{"compound": "Li2CdGe", "space_group": "#225", "method": "PBEsol", "conventional cell volume (Z = 4) [Å³]": 256.9, "volume per atom [Å³]": 16.06}
{"compound": "InAlAsP", "space_group": "#59", "method": "PET-OMAD-S (machine-learned potential)", "conventional cell volume [Å³]": 153.8, "number of formula units Z": 2}
{"compound": "CuNi4O5", "space_group": "#87", "method": "r²SCAN+U", "conventional cell volume (20 atoms) [Å³]": 184.4, "volume per atom [Å³]": 9.220}
{"compound": "W3Mn3Pt2", "space_group": "#187", "method": "PBEsol", "conventional cell volume (8 atoms) [Å³]": 109.8}
{"compound": "Na4LiCoS4", "space_group": "#23", "method": "r²SCAN", "conventional cell volume [Å³]": 405.4, "number of formula units Z": 2}
{"compound": "RuCu8", "space_group": "I4/mmm", "method": "GFN1-xTB (tight binding)", "conventional cell volume (18 atoms) [Å³]": 252.1}
{"compound": "Rb2TiCl4Br2", "space_group": "#139", "method": "r²SCAN", "conventional cell volume [Å³]": 532.7, "number of formula units Z": 2}
{"compound": "TaMoInC", "space_group": "#164", "method": "PBEsol", "conventional cell volume (8 atoms) [Å³]": 118.6}
{"compound": "PbSi4O9", "space_group": "#5", "method": "MACE-MPA-0 (machine-learned potential)", "conventional cell volume [Å³]": 321.1, "number of formula units Z": 2, "volume per atom [Å³]": 11.47}
{"compound": "BeZn3Se4", "space_group": "P-43m", "method": "r²SCAN+D3(BJ)", "conventional cell volume (Z = 1) [Å³]": 167.2, "volume per atom [Å³]": 20.90}
{"compound": "cubic TiH2", "method": "MACE-MPA-0 (machine-learned potential)", "conventional cell volume (Z = 4) [Å³]": 85.09}
{"compound": "PbSnO3", "space_group": "#148", "method": "r²SCAN", "conventional cell volume (hexagonal axes, 30 atoms) [Å³]": 515.2, "volume per atom [Å³]": 17.17}
{"compound": "Cs2LiInCl6", "space_group": "P-3m1", "method": "PBEsol", "conventional cell volume (10 atoms) [Å³]": 280.8, "volume per atom [Å³]": 28.08}
{"compound": "Co2NbSi3", "space_group": "#115", "method": "PBEsol", "conventional cell volume [Å³]": 82.36, "number of formula units Z": 1}
{"compound": "In5P4As", "space_group": "#119", "method": "r²SCAN", "conventional cell volume [Å³]": 525.4, "number of atoms in the cell": 20}
{"compound": "C6H7ClN4O2", "space_group": "#15", "method": "r²SCAN+rVV10", "conventional cell volume (Z = 8) [Å³]": 1549}
{"compound": "Rb2AuICl6", "space_group": "#65", "method": "r²SCAN+rVV10", "conventional cell volume (20 atoms) [Å³]": 673.6}
{"compound": "Sc3ZrMn8", "space_group": "#1", "method": "r²SCAN", "conventional cell volume [Å³]": 200.3, "number of atoms in the cell": 12}
{"compound": "LiCoF6", "space_group": "R-3", "method": "r²SCAN+U", "conventional cell volume (hexagonal axes) [Å³]": 264.5, "number of formula units Z": 3}
{"compound": "LuN", "space_group": "#225", "method": "r²SCAN", "conventional cell volume [Å³]": 106.3, "number of atoms in the cell": 8}
{"compound": "UCuP2", "space_group": "#139", "method": "r²SCAN", "conventional cell volume [Å³]": 272.5, "number of atoms in the cell": 16, "volume per atom [Å³]": 17.03}
{"compound": "LaNi2Al3", "space_group": "#63", "method": "r²SCAN", "conventional cell volume [Å³]": 404.2, "number of atoms in the cell": 24}
{"compound": "HgCd5Se2Te4", "space_group": "#156", "method": "PBEsol", "conventional cell volume [Å³]": 388.4, "number of atoms in the cell": 12, "volume per atom [Å³]": 32.37}
{"compound": "Rb3NaAu2BiSb", "space_group": "#6", "method": "PBEsol", "conventional cell volume [Å³]": 275.3, "number of formula units Z": 1}
{"compound": "Sn2Pb5Si", "space_group": "R3m", "method": "SCAN", "conventional cell volume (hexagonal axes, 24 atoms) [Å³]": 880.6}
{"compound": "CdTe", "space_group": "Cm", "method": "HSE06", "conventional cell volume [Å³]": 424.3, "number of atoms in the cell": 12}
{"compound": "Li2CdPb", "space_group": "#225", "method": "PBE", "conventional cell volume [Å³]": 322.3, "number of atoms in the cell": 16, "volume per atom [Å³]": 20.14}
{"compound": "PbZrNSb", "space_group": "#156", "method": "PBE", "conventional cell volume (Z = 1) [Å³]": 97.21}
{"compound": "CaS3", "space_group": "P-421m", "method": "r²SCAN+D3(BJ)", "conventional cell volume (8 atoms) [Å³]": 159.7}
{"compound": "BaCaAg2Sn2", "space_group": "#5", "method": "r²SCAN", "conventional cell volume [Å³]": 330.8, "number of formula units Z": 2}
{"compound": "Ag2ZnSnS4", "space_group": "#82", "method": "ωB97X", "conventional cell volume (16 atoms) [Å³]": 377.3}
{"compound": "Ag8Zn3Sc4ZrF28", "space_group": "#1", "method": "r²SCAN", "conventional cell volume [Å³]": 616.4, "number of atoms in the cell": 44, "volume per atom [Å³]": 14.01}